{"formula": "GeF4", "sg": "I-43m", "xc": "r²SCAN+rVV10", "cell volume V [Å³]": 146.0, "number of atoms in the cell": 10, "volume per atom [Å³]": 14.60}
{"formula": "AgMgCuSe2", "sg": "P2/c", "xc": "r²SCAN+SOC", "cell volume V [Å³]": 222.7, "number of atoms in the cell": 10}
{"formula": "SiC", "sg": "P3m1", "xc": "GGA-PBEsol", "cell volume V (Z = 5) [Å³]": 103.3}
{"formula": "V2AgTe4", "sg": "P3m1", "xc": "r²SCAN+rVV10", "cell volume V [Å³]": 180.8, "number of atoms in the cell": 7}